compound, space group, theory, average energy of a set of vacancies [eV]
orthorhombic RuNiZr2Si2, Pmc21, DFT-r2SCAN, 2.15